Task: estimate the r2SCAN result for La2AgZn2 (space group P4/mbm).
Answer: lanthanum 5d density of states at the Fermi energy per eV per lanthanum atom 1.22, lanthanum 4f density of states at the Fermi energy per eV per lanthanum atom 0.14, silver 4d density of states at the Fermi energy per eV per silver atom 0.050 and zinc 3d density of states at the Fermi energy per eV per zinc atom 0.011

Q: What does r2SCAN give for the (01$\bar{1}$2) La$_2$Zn$_{17}$ surface (space group R$\bar{3}$m) (outermost layer 3 Zn, subsurface 3 Zn and 2 Zn and, on the other side, outermost layer 3 Zn, subsurface 2 Zn)?
A: The average surface energy is 1.26 J m⁻² and the average of the principal surface stresses (mean of both faces, tension positive) is 0.8 N/m.

Task: estimate the PET-OMat-S (machine-learned potential) result for ScAsS$_3$ (space group R3c).
Answer: bulk modulus K 22 GPa

Q: What does r2SCAN give for CaCrCoP2 (space group I-4m2)?
A: The mean Bader atomic volume of calcium is 13.2 Å3, the mean Bader atomic volume of chromium is 10.9 Å3, the mean Bader atomic volume of cobalt is 12.7 Å3 and the mean Bader atomic volume of phosphorus is 21.4 Å3.

Q: What does r2SCAN give for Ta$_3$Mo$_2$Bi$_2$ (space group I4/mmm)?
A: The density is 12.89 g cm⁻³, the signed distance to the hull of all other phases (positive above) is 75 meV per atom, the E$_{coh}$ is 5.72 eV/atom and the total DOS at the Fermi energy is 0.43 per eV per atom.

Task: estimate the r²SCAN+rVV10 result for ordered NaI$_{0.2}$Br$_{0.8}$ (space group I4/mmm).
Answer: hole effective mass in the ab plane 0.95 m_e

Task: estimate the r2SCAN result for HfCr$_2$Al$_5$ (space group I4/mmm).
Answer: resistivity–mean free path product along the worst axis 28.7 ×10⁻¹⁶ Ω m²

Q: What does r2SCAN give for ScRu$_2$Ga$_2$ (space group P4/mbm)?
A: The L* is 80, the colour parameter a* is -4, the colour coordinate b* is 13 and the chroma C* is 13.

Q: What does r2SCAN give for Li$_2$Ca$_4$Si$_4$O$_{13}$ (space group P$\bar{1}$)?
A: The stiffness coefficient c$_{45}$ is 0.6 GPa, the stiffness coefficient c$_{46}$ is 0.1 GPa and the stiffness coefficient c$_{56}$ is -5.8 GPa.

Task: estimate the r²SCAN with HSE06 band edges result for a vacant sulfur site in olivine-type Ca$_2$SiS$_4$ (site 8d at 0.17 0.54 0.27) (remark: further charges may be stable).
Answer: charge-state transition level (+2/+1) referenced to the VBM 1.49 eV, charge-state transition level (+2/+1) under the CBM 2.76 eV, charge-state transition level (+1/0) referenced to the VBM 1.84 eV and charge-state transition level (+1/0) under the CBM 2.42 eV

Task: estimate the r²SCAN+rVV10 result for Ca3AuSb2 (space group Pnma).
Answer: net spin moment μ$_S$ from a spin-orbit calculation 0.86 μB per formula unit

Q: What does SevenNet-0 (machine-learned potential) give for Hf$_4$FeAl$_2$O (space group P$\bar{3}$m1)?
A: The bulk modulus K is 131 GPa.